First-principles data

## Pnma Sn2S3(001) on R-3m Bi2Te3(0001)
r2SCAN+rVV10 results
W_sep: 0.232 J/m^2
closest atomic contact across the interface: 3.59 Å
interfacial dipole shift: 0.184 eV

## HgCd3S4 (P-43m), Ag_{Cd}
r2SCAN+rVV10, against HSE06's band edges results
defect donor level below the conduction band edge: 1.63 eV
defect acceptor level above the valence band edge: 0.65 eV
depth ΔE of the deepest defect level from the closer of Ec and Ev: 0.65 eV
photon energy ħω_max at the maximum of the defect emission band: 0.79 eV
classical carrier capture barrier ΔEb: 0.71 eV